Simulation summary

HfZrGe<sub>2</sub>O<sub>8</sub> (space group #8) by PBE → average nearest-neighbor distance at the 6-coordinate Zr site 2.100 angstrom